Calculated properties

- strontium gallium phosphide Sr3Ga2P4 (C2/c), electron trapped by its own lattice distortion: r2SCAN meta-GGA (remark: no self-trapped carrier was found) trapping energy 0.00 eV
- C14H14BrNO5 (P21), self-trapped hole: r²SCAN+rVV10 trapping energy 0.11 eV, level above valence band 0.36 eV, distortion energy 0.25 eV
- mercury cadmium sulfide Hg3CdS4 (Pmn21), self-trapped hole polaron: r²SCAN+rVV10 (remark: no self-trapped carrier was found) trapping energy 0.00 eV
- hafnium tin oxide HfSnO4 (Cmmm), electron trapped by its own lattice distortion: r2SCAN meta-GGA (remark: no self-trapped carrier was found) trapping energy 0.00 eV
- barium calcium oxide BaCaO2 (Pnma), electron trapped by its own lattice distortion: r2SCAN meta-GGA (remark: no self-trapped carrier was found) trapping energy 0.00 eV
- CaZrGeO5 (P-1), electron trapped by its own lattice distortion: r2SCAN meta-GGA trapping energy 0.39 eV, level below conduction band 2.48 eV, distortion energy 2.09 eV
- zinc beryllium selenide Zn3BeSe4 (P-43m), self-trapped hole polaron: r2SCAN meta-GGA (remark: no self-trapped carrier was found) trapping energy 0.00 eV
- magnesium cadmium selenide MgCd4Se5 (I-4), electron trapped by its own lattice distortion: r²SCAN+rVV10 (remark: no self-trapped carrier was found) trapping energy 0.00 eV
- SrZnSn(PO4)2 (P-1), self-trapped hole polaron: r2SCAN meta-GGA trapping energy 0.91 eV, level above valence band 2.33 eV, distortion energy 1.42 eV
- lithium niobite (LiNbO2), electron trapped by its own lattice distortion: r2SCAN meta-GGA (remark: no self-trapped carrier was found) trapping energy 0.00 eV
- cubic double perovskite Ba2MgWO6, electron trapped by its own lattice distortion: r2SCAN meta-GGA trapping energy 0.35 eV, level below conduction band 1.27 eV, distortion energy 0.92 eV
- scandium vanadium oxide ScVO4 (Cmcm), electron trapped by its own lattice distortion: r2SCAN meta-GGA trapping energy 0.39 eV, level below conduction band 1.34 eV, distortion energy 0.95 eV, hopping barrier 0.29 eV
- cuprite (Cu2O), electron trapped by its own lattice distortion: r2SCAN meta-GGA (remark: no self-trapped carrier was found) trapping energy 0.00 eV
- strontium sulfide SrS2 (I4/mcm), self-trapped hole polaron: r2SCAN meta-GGA (remark: no self-trapped carrier was found) trapping energy 0.00 eV
- yttrium scandium selenide YScSe3 (C2/m), electron trapped by its own lattice distortion: r²SCAN+rVV10 (remark: no self-trapped carrier was found) trapping energy 0.00 eV
- mercury cadmium telluride HgCd3Te4 (P-4m2), electron trapped by its own lattice distortion: r²SCAN+rVV10 (remark: no self-trapped carrier was found) trapping energy 0.00 eV